Computed values

compound & symmetry & theory & elastic constant (C44) [GPa] & elastic constant (C55) [GPa] & elastic constant (C66) [GPa] & elastic constant (C15) [GPa] & elastic constant (C25) [GPa] & elastic constant (C35) [GPa] \\
\hline
monoclinic BaAg2TiF8 & P2/m & DFT-r2SCAN & 9.8 & 11.4 & 9.6 & -9.4 & -4.1 & -12.6 \\